Simulation summary

r²SCAN run on FeRu2B [P-6m2] finished: unit cell volume = 46.84 Å³, number of formula units Z = 1
r2SCAN+rVV10 run on pyrochlore Ti2Sm2O7 finished: unit cell volume = 1065 Å³, number of atoms in the cell = 88
OFR2 run on Mg2ScSb [No. 123] finished: unit cell volume = 84.76 Å³, number of atoms in the cell = 4
MACE-MPA-0 (machine-learned potential) run on Cu2Nb5 [No. 139] finished: unit cell volume (14 atoms) = 232.6 Å³
PET-OMat-S+D3(BJ) (machine-learned potential) run on MoW2Se6 [No. 187] finished: unit cell volume (9 atoms) = 184.0 Å³, volume per atom = 20.44 Å³
r²SCAN run on Eu2NaS3 [No. 71] finished: unit cell volume (12 atoms) = 292.4 Å³
HSE06 run on ε-TiO finished: unit cell volume = 60.57 Å³, number of atoms in the cell = 6
PET-OMat-S (machine-learned potential) run on GaMn [No. 198] finished: unit cell volume = 111.9 Å³, number of atoms in the cell = 8
PBEsol run on CdHgZn3S5 [R3m] finished: unit cell volume (hexagonal axes, 30 atoms) = 644.9 Å³, volume per atom = 21.50 Å³
r2SCAN+rVV10 run on CrGe8As7Te20 [Cm] finished: unit cell volume (72 atoms) = 1966 Å³
PBEsol run on Ga2In3As5 [No. 44] finished: unit cell volume = 517.4 Å³, number of atoms in the cell = 20
rVV10 run on As2O5 [No. 19] finished: unit cell volume (Z = 4) = 359.2 Å³, volume per atom = 12.83 Å³
r2SCAN+U+rVV10 run on CuGd3O6 [No. 148] finished: unit cell volume (hexagonal axes, 60 atoms) = 826.2 Å³
PET-OMat-S (machine-learned potential) run on Hf2Ir2Co2InGa [P-4m2] finished: unit cell volume (8 atoms) = 128.2 Å³
r²SCAN run on TaInSr2O6 [No. 146] finished: unit cell volume (hexagonal axes) = 439.5 Å³, number of atoms in the cell = 30
PBEsol run on PdSb [No. 216] finished: unit cell volume = 207.1 Å³, number of formula units Z = 4, volume per atom = 25.89 Å³
MACE-MPA-0 (machine-learned potential) run on V3Nb2HfN6 [No. 149] finished: unit cell volume = 123.5 Å³, number of atoms in the cell = 12
r²SCAN run on Zr3SiN [No. 63] finished: unit cell volume = 332.2 Å³, number of formula units Z = 4
PBEsol run on NbTaO4 [No. 65] finished: unit cell volume = 140.0 Å³, number of formula units Z = 2
PBE run on GdHS [No. 187] finished: unit cell volume = 47.19 Å³, number of formula units Z = 1, volume per atom = 15.73 Å³
r2SCAN+rVV10 run on TiS2 [R-3m] finished: unit cell volume (hexagonal axes) = 190.4 Å³, number of atoms in the cell = 9
HISS run on VNb2TiN4 [No. 25] finished: unit cell volume = 76.97 Å³, number of atoms in the cell = 8
r2SCAN+rVV10 run on calcite-type CrBO3 finished: unit cell volume (hexagonal axes) = 257.4 Å³, number of atoms in the cell = 30, volume per atom = 8.580 Å³
r²SCAN run on Os3Ti2Si [No. 164] finished: unit cell volume (6 atoms) = 83.34 Å³, volume per atom = 13.89 Å³